Simulation summary

compound & space group & system & functional & result & experiment \\
\hline
K$_4$H$_3$(OH) & Amm2, no. 38 & - & rev-vdW-DF2 & volume per atom 19.7 Å³/atom & - \\
YNiSi$_3$ & Cmmm, no. 65 & - & r²SCAN & solar absorptance of a flat surface 47 %; plasmonic quality factor −ε$_1$/ε$_2$ at 300 nm 0.00; reflectance R at λ = 300 nm 46 %; visible light transmittance of a film 10 nm thick 22 %; polarised reflectance contrast ΔR at 300 nm 9 points; ω$_p$,mid/ω$_p$,max (principal values) 0.92 & - \\
rock salt barium selenide & Fm$\bar{3}$m, no. 225 & [111] axis strained by -3%, remaining dimensions unchanged & GW (G₀W₀@PBE) & computed E$_g$ (direct) 3.149 eV & unstrained BaSe (NaCl structure, Fm-3m): smallest direct gap 3.66 eV (2 K, at X) \\
LiMnPO$_4$ (lithium manganese phosphate) & Pna2$_1$, no. 33 & - & r²SCAN+U & computed direct gap E$_g$^dir 4.26 eV & - \\